SevenNet-l3i5 (machine-learned potential) predicts that AuAgIn in No. 194 has a cell volume V of 117.9 Å³, a number of atoms in the cell of 6 and a volume per atom of 19.65 Å³.
r²SCAN+rVV10 gives Sr2SiP4 in I-42d a volume of the unit cell of 661.6 Å³ and a number of atoms in the cell of 28.